Compound  Space group  System  Theory  Remark  Result
Ba₂In₁₅Bi₂  R3̄m, no. 166  -  DFT (r2SCAN)  -  states at the Fermi level per eV per atom of its element (Ba 5d) 0.34; states at the Fermi level per eV per atom of its element (In 5s) 0.11; states at the Fermi level per eV per atom of its element (In 5p) 0.31; states at the Fermi level per eV per atom of its element (Bi 6s) 0.041; states at the Fermi level per eV per atom of its element (Bi 6p) 0.50
C15H13BrO3S  P21  -  r2SCAN+rVV10  -  hole mass (along a) 4.6 m_e; hole mass (along b) 19 m_e
BaNi4O8  R-3m  -  r2SCAN+U  -  largest spin moment within a sphere 1.67 μB
Au₄Bi  Imma, no. 74  -  DFT (r2SCAN)  -  nearest neighbours (Au–Au) 2.78 Å; nearest neighbours (Au–Bi) 3.01 Å
Cu2Bi2O2SSe  P4mm  -  r2SCAN+rVV10  doubtful  lowest optical phonon at the zone centre (negative if imaginary) 48.68 cm⁻¹
Ca₂CrOsO₆  P2₁/c, no. 14  -  DFT (r2SCAN)  -  largest atomic moment 2.23 μB; magnetisation 0.00 T; lead of parallel spins over the best other order -177 meV per magnetic atom
In₂Nb₃Se₄S₂  P6̄m2, no. 187  -  r2SCAN+rVV10  -  band centre from the Fermi level (filled shells, Se 4p) -3.12 eV; electrons per atom (filled shells, S 3p) 4.5; band centre from the Fermi level (filled shells, S 3p) -4.04 eV
Cs2KCl3  P-3m1  -  r2SCAN+rVV10  -  mean Bader basin volume (Cs) 39.3 Å³; mean Bader basin volume (K) 22.3 Å³; mean Bader basin volume (Cl) 39.5 Å³
NaBa₃Ru₂O₉  P6₃/mmc, no. 194  -  DFT (r2SCAN)  -  mean Bader charge (Na) 0.87 e; mean Bader charge (Ba) 1.63 e; mean Bader charge (Ru) 2.10 e; mean Bader charge (O) -1.11 e
InSbS₂  R3̄m, no. 166  -  r2SCAN+rVV10  -  elastic constant (C11) 92.9 GPa; elastic constant (C12) 42.8 GPa; elastic constant (C13) 34.8 GPa; elastic constant (C33) 230 GPa; elastic constant (C44) 5.6 GPa; elastic constant (C14) 2.2 GPa
Ca₂CuGa₇  P4mm, no. 99  -  DFT (r2SCAN)  -  width of hyperbolic range 0.18 eV; mean interband ε2 from 800 to 2500 nm 24
CuPt-ordered InGaP₂  -  bands: hse06, direction: slowest, kelvin: 300, field: 20, length: 50  ensemble Monte Carlo (on r2SCAN's valleys corrected by HSE06)  -  electron mobility along the field by Monte Carlo, in the slowest direction 2500 cm²/(V s)
Nb₅N₆  P6₃/mcm, no. 193  -  DFT (r2SCAN)  -  nearest neighbours (Nb–N) 2.14 Å
(0001) Rh₂Cu₂Zn₃ surface  R3̄m, no. 166  film 12.0 angstroms in thickness  hybrid DFT (HSE06)  -  calculated band gap 0.00 eV
Be₂ZnCdS₄  Pc, no. 7  -  DFT (r2SCAN)  -  hole mass (harmonic mean over directions) 0.583 m_e
AuCl₃ (auric chloride)  P2₁/c, no. 14  -  r2SCAN+D3(BJ)  -  shortest distance from Au to its first shell of neighbours 2.258 Å; longest distance from Au to its first shell of neighbours 2.356 Å
Ti₆PdBi₂  P6̄2m, no. 189  -  DFT (r2SCAN)  -  largest spin moment within a sphere 0.76 μB
NbSe₂(0001) [P6₃/mmc] contact to LiRhO₂(0001) [R3̄m]  -  -  r2SCAN+rVV10 with HSE06 band edges  this method failed a lab check: a barrier's change between two metals on one substrate  electron barrier 2.25 eV; hole barrier 1.14 eV
GaAl₃N₄  Pm, no. 6  Al on the Ga site (AlGa), in the growth environment that most promotes this defect  r2SCAN with HSE06 band edges  -  formation energy with Fermi level in mid gap -0.10 eV
Na₃AgY₄CdF₁₈  P3, no. 143  -  derived from HSE06, and from the study of self-trapping (r2SCAN, with the carrier's self-interaction removed), with any spin-orbit correction  -  calculated band gap, with any spin-orbit shift, less the depth of the self-trapped hole's level 1.98 eV
TbTmO2(OH)2  Pm  -  DFT (r2SCAN)  4f levels left out  energy above hull 3 meV/atom; density 7.58 g/cm³
MgMo₂O₇ (magnesium dimolybdate)  P2₁/c, no. 14  -  DFT (r2SCAN)  -  rms displacement along one axis at 298 K (Mg) 0.099 Å; rms displacement along one axis at 298 K (Mo) 0.100 Å; rms displacement along one axis at 298 K (O) 0.142 Å
Sr3PbCl8  I4/mmm  -  hybrid DFT (HSE06)  -  calculated band gap 5.42 eV
cubic dimagnesium silicide  -  Li in an interstitial position (Liᵢ)  the study of a defect (r2SCAN, against HSE06's band edges)  -  interstitial's formation energy in mid-gap, from its element -0.25 eV